monoclinic ReFeSr₂O₆ in C2/m by r2SCAN+U → ⟨q_Bader⟩(Sr) 1.64 e, ⟨q_Bader⟩(Fe) 1.57 e, ⟨q_Bader⟩(Re) 2.77 e, ⟨q_Bader⟩(O) -1.27 e
trigonal GeSi₂As in P3̄m1 by r2SCAN+D4 → magnetic moment 0.00 μB/atom
cubic Zn₄Ir₄Sr₃ in I4̄3m by r2SCAN meta-GGA → K0 93 GPa
tetragonal ZrMg₁₄Ca in P4/mmm by r2SCAN meta-GGA → interband imaginary permittivity ε″ at 0.5 eV 92, interband imaginary permittivity ε″ at 0.75 eV 91, interband imaginary permittivity ε″ at 1 eV 67, interband imaginary permittivity ε″ at 1.25 eV 47, interband imaginary permittivity ε″ at 1.5 eV 35, interband imaginary permittivity ε″ at 2 eV 19
(001)-oriented tetragonal GaPt₂Ti₂Sb surface in I4̄2d, outermost layer 2 Pt, subsurface Ti₂GaSb, from the bulk band edges by r2SCAN meta-GGA → E_vac − E_CBM 4.10 eV
orthorhombic SnCdCu₂Te₂Se₂ in Fmm2, holes by r2SCAN with spin–orbit coupling (remark: The undoped crystal's own electrons and holes change the coefficient by 10 μV/K or more up to 10¹⁹ per cm³ at 300 K, up to 10²⁰ at 600 K and up to 10²⁰ at 900 K, and the second set's often at heavier doping and lower temperature too. Those values, of which some even have their sign reversed, hang on the overlap, and on giving electrons and holes the same relaxation time. r2SCAN can close a real gap. HSE06 gives these bands a gap of 0.39 eV) → (S²σ/τ)_max at T = 300 K 7.2 ×10¹⁰ W/(m K² s), (S²σ/τ)_max at T = 600 K 27 ×10¹⁰ W/(m K² s), (S²σ/τ)_max at T = 900 K 49 ×10¹⁰ W/(m K² s)
monoclinic Ni₂MnHf₈ in C2/m by r2SCAN meta-GGA → electronic density of states N(EF) with SO coupling 0.38 per eV per atom, SOC-corrected cohesive energy 5.63 eV per atom
Rb2IrTe3O12 in C2/m by r2SCAN meta-GGA → saturation magnetization 0.045 T
monoclinic Al₃BN₄ in Cm, holes by r2SCAN with spin–orbit coupling → Seebeck coefficient at 300 K and a carrier concentration of 1e+18 cm⁻³ 611 μV K⁻¹, Seebeck coefficient at 300 K and a carrier concentration of 1e+19 cm⁻³ 414 μV K⁻¹, Seebeck coefficient at 300 K and a carrier concentration of 1e+20 cm⁻³ 231 μV K⁻¹, Seebeck coefficient at 300 K and a carrier concentration of 1e+21 cm⁻³ 97 μV K⁻¹
hexagonal MoW₂Te₄Se₂ in P6̄m2 by r2SCAN+rVV10 → energy above the hull (EAH) 76 meV/atom, E_coh 4.52 eV per atom, calculated density 8.46 g/cc, energy of formation including the spin-orbit interaction -0.248 eV per atom
tetragonal TiCu₂Ag₂S₄ in I4̄2m by r2SCAN meta-GGA → modulus of rigidity 22.4 GPa, E 60.2 GPa, Poisson ratio (ν) 0.34, calculated density 4.82 g/cc, modulus of hydrostatic compression 64.3 GPa, elastic anisotropy index Aᵁ 0.52
Ba3V4O13 in C2/c, holes by HSE06 with spin–orbit coupling (remark: The holes are so heavy that they may hop rather than move in bands, which the calculation assumes) → Seebeck coefficient at 300 K and a carrier concentration of 1e+18 cm⁻³ 755 μV K⁻¹, Seebeck coefficient at 300 K and a carrier concentration of 1e+19 cm⁻³ 556 μV K⁻¹, Seebeck coefficient at 300 K and a carrier concentration of 1e+20 cm⁻³ 357 μV K⁻¹, Seebeck coefficient at 300 K and a carrier concentration of 1e+21 cm⁻³ 151 μV K⁻¹
monoclinic PdCuBr₄ in C2/m by r2SCAN+U+rVV10 → energy above the hull (EAH) 27 meV/atom, calculated density 5.13 g/cc
Na2Zr(OH)6 in P-3 by r2SCAN+rVV10 (remark: without LO-TO splitting) → highest-frequency Γ mode without LO–TO splitting 3665 cm⁻¹
monoclinic In₄Ga₄Sr₃Ba in Pm by DFT (PBEsol) → volume 26.4 A^3/atom
rhombohedral Be₂FrBO₃F₂ in R32 by BEEF-vdW → ΔEf -2.88 eV per atom